Calculated properties

trigonal ReTaS₂Se₂ (P3m1); rev-vdW-DF2; conventional cell volume: 118.3 Å³; number of formula units Z: 1
PdNiSi4 (R-3m); PET-OMat-S (machine-learned potential); unit cell volume (hexagonal axes, Z = 3): 267.1 Å³
tetragonal BaNaTeCl (P4/nmm); vdW-DF-cx; unit cell volume (Z = 2): 253.6 Å³; volume per atom: 31.70 Å³
monoclinic calcium manganese iodide (CaMn₅I₁₂) (C2/m); r2SCAN+U+rVV10; unit cell volume (Z = 2): 1260 Å³
tetragonal uranium platinum silicide (UPt₂Si₂) (I4/mmm); MACE-MPA-0 (machine-learned potential); unit cell volume (10 atoms): 171.4 Å³
Cs2Li2TiSe4 (C222); DFT (r2SCAN); unit cell volume (Z = 2): 554.8 Å³
tetragonal Pd-Au-Al compound PdAuAl₄ (P4/mmm); MACE-MPA-0 (machine-learned potential); cell volume: 107.8 Å³; number of atoms in the cell: 6
orthorhombic Zr-Fe-Al compound ZrFe₂Al (Immm); DFT (PBEsol); cell volume V (8 atoms): 106.8 Å³
Nb2NiRh3 (Cmmm); DFT (r2SCAN); unit-cell volume (Z = 2): 173.3 Å³
triclinic ordered Sn₀.₈Si₀.₂Te (P1); r2SCAN+rVV10; conventional cell volume (10 atoms): 308.8 Å³
trigonal hafnium beryllium arsenide (HfBeAs₂) (P3m1); DFT (r2SCAN); unit-cell volume: 75.68 Å³; number of atoms in the cell: 4; volume per atom: 18.92 Å³
orthorhombic As₂SO₆ (P2₁2₁2); r2SCAN+rVV10; conventional cell volume: 251.1 Å³; number of atoms in the cell: 18
monoclinic Y-Ni-Al compound Y₃NiAl₃ (C2/m); DFT (r2SCAN); conventional cell volume: 623.6 Å³; number of atoms in the cell: 28; volume per atom: 22.27 Å³
tetragonal cesium cobalt oxide (CsCoO₂) (I-42d); r2SCAN+U; cell volume: 285.9 Å³; number of formula units Z: 4; volume per atom: 17.87 Å³
Rb3TeF (Pm-3m); DFT (r2SCAN); cell volume V: 168.5 Å³; number of formula units Z: 1; volume per atom: 33.70 Å³
trigonal copper rhodium fluoride (CuRhF₆) (P-3); DFT (r2SCAN) (remark: doubtful: the run may have ended in a false, metastable or unconverged electronic or spin state); volume of the conventional unit cell: 276.1 Å³; number of atoms in the cell: 24
orthorhombic SnPt₂Ba₂SbGe₄ (Amm2); hybrid DFT (HSE06); cell volume V (20 atoms): 467.7 Å³
orthorhombic zirconium titanium germanide (ZrTiGe₂) (Amm2); DFT (PBE); conventional cell volume: 142.6 Å³; number of formula units Z: 2
Cs3Y2(NH2)9 (R-3c); DFT (r2SCAN); unit cell volume (hexagonal axes, Z = 6): 2340 Å³; volume per atom: 12.19 Å³
cubic LaK₂Sb₃O₁₀ (P23); r2SCAN+U; volume of the unit cell (64 atoms): 898.6 Å³
orthorhombic vanadium(II) iodide (Pnma); r2SCAN+rVV10; unit-cell volume (Z = 4): 378.6 Å³
hexagonal Rh-Sn-Bi compound Rh₃Sn₂Bi (P6/mmm); DFT (r2SCAN); unit cell volume: 119.4 Å³; number of formula units Z: 1
Lu4BiSbS4 (P4/mmm); MACE-MPA-0 (machine-learned potential) (remark: doubtful: it relaxed to a cell whose proportions differ from the given one's by over 8%); cell volume V (10 atoms): 260.9 Å³; volume per atom: 26.09 Å³
monoclinic cesium tantalum arsenide (CsTaAs₂) (C2/c); r2SCAN+rVV10; cell volume (16 atoms): 573.6 Å³